Calculated properties

- Ca₂AgAl (Cmcm): DFT (LDA) unit-cell volume 377.9 Å³, number of formula units Z 4
- PbY₂ZrO₆ (R32): MACE-MPA-0 (machine-learned potential) unit-cell volume (hexagonal axes) 457.8 Å³, number of atoms in the cell 30
- SrTiPd2Al (I-4m2): DFT (PBEsol) volume of the unit cell 199.6 Å³, number of formula units Z 2
- Cu4SSeTe2 (P3m1): DFT (r2SCAN) cell volume (8 atoms) 171.9 Å³
- Ir₂MoGa (P4/mmm): DFT (r2SCAN) cell volume V (Z = 1) 57.12 Å³
- NiAuSn₈ (C222): DFT (r2SCAN) cell volume (20 atoms) 481.6 Å³, volume per atom 24.08 Å³
- ZrAg (Pm3̄m): PET-OMat-S (machine-learned potential) unit-cell volume (Z = 1) 40.96 Å³
- Ni₄PtGe₃ (Pm): PET-OMat-S (machine-learned potential) volume of the unit cell (8 atoms) 106.3 Å³, volume per atom 13.29 Å³
- Hf₂ZrTiO₈ (Cmmm): MACE-MPA-0 (machine-learned potential) cell volume V 296.5 Å³, number of atoms in the cell 24, volume per atom 12.35 Å³
- Mg₂La₁₂InPb (P1): PET-OMat-S (machine-learned potential) cell volume V (16 atoms) 544.8 Å³, volume per atom 34.05 Å³
- Y₄Mg₆SiGe₃ (P1): DFT (r2SCAN) cell volume (14 atoms) 314.8 Å³
- SnGe₅ (P4̄m2): DFT (r2SCAN) unit-cell volume (Z = 2) 297.5 Å³